r2SCAN gives BaMg₃(CO₃)₄ [R32, rhombohedral] (at 300 K) a frequency below which heat is carried (50%) of 72 cm-1 and a frequency below which heat is carried (90%) of 213 cm-1.
r2SCAN gives AlSnO(BO₃) [Pnma, orthorhombic] (at 600 K) a frequency below which heat is carried (50%) of 66 cm-1 and a frequency below which heat is carried (90%) of 338 cm-1.
r²SCAN+U gives FeVMoO7 [P-1] (at 300 K) a frequency below which heat is carried (90%) of 333 cm-1.
r2SCAN predicts that ordered CaSe₀.₂S₀.₈ [C2/m, monoclinic] (at 600 K) has a frequency below which heat is carried (50%) of 78 cm-1 and a frequency below which heat is carried (90%) of 183 cm-1.
r²SCAN+rVV10 predicts that Ba₂SrIn₂As₄ [C2/m, monoclinic] (at 300 K) has a frequency below which heat is carried (50%) of 36 cm-1 and a frequency below which heat is carried (90%) of 91 cm-1.
r2SCAN predicts that ditantalum silicide [I4/mcm, tetragonal] (at 600 K) has a frequency below which heat is carried (50%) of 99 cm-1 and a frequency below which heat is carried (90%) of 148 cm-1.
r2SCAN predicts that BiCuO₃ [Pnma, orthorhombic] (at 300 K) has a frequency below which heat is carried (50%) of 43 cm-1 and a frequency below which heat is carried (90%) of 234 cm-1.
r²SCAN+U gives lithium ferrite [P4₃32, cubic] (at 300 K) a frequency below which heat is carried (50%) of 52 cm-1 and a frequency below which heat is carried (90%) of 105 cm-1.